r²SCAN+rVV10 run on amorphous 77Ta₂O₅-23TiO₂ (mol%) (remark: a learned potential made the glass; this method failed its lab check; its conductivities tend to be low) finished: thermal conductivity (Allen-Feldman, 600 K) = 0.847 W/m-K
r²SCAN run on ZnHg₂Mg₂Te₅ (space group R3m) finished: a-axis length = 4.560 Å, c lattice constant = 55.63 Å, calculated density = 5.734 g/cm^3, average nearest-neighbor distance = 2.761 Å
HSE12s run on SnAl₄Sb₂Se (space group I-42m) finished: calculated minimum direct energy gap = 1.518 eV, hole effective mass (harmonic mean over directions) = 0.297 m_e
r²SCAN+U run on Na₂Cu₇O₁₄Se₄Cl₄ (space group P-1) finished: opposite-spin valence band edge below the VBM = 0.25 eV, opposite-spin CBM relative to the overall CBM = 0.07 eV
PBEsol run on Ra₂TeH₂ (101) (space group I4/mmm), d_slab = 8.5 Å finished: surface energy per unit area = 0.5 J/m2
r²SCAN run on Ga₂Ni₉Ta (001) (space group P4/mmm) finished: surface energy per unit area = 2.2 J/m2
HSE06 run on BiBaSbB₂O₇ (space group R3) finished: a-axis length = 5.109 Å, c lattice constant = 22.58 Å, calculated density = 5.873 g/cm^3, average nearest-neighbor distance = 1.668 Å
r²SCAN+rVV10 run on orthorhombic Ta₅B₆(010) on a SiC(110) (F-43m) substrate finished: minimum atom–atom distance between film and substrate = 1.60 Å
r²SCAN run on PtBiSbO₆ (space group P-31c) finished: static dielectric constant ε0 = 21
HSE06 run on CoKCl₃ (space group P6₃/mmc) finished: maximum spin magnetic moment on a single atom = 2.706 Bohr magnetons
r²SCAN run on Al₅Co₆Nb (space group Cmmm) finished: volume per atom = 12 Å³ per atom
r²SCAN with HSE06 band edges run on IrTe₂/4H-SiC(0001) contact (remark: this method failed its lab check) finished: electron Schottky barrier = 1.30 eV, hole Schottky barrier = 1.84 eV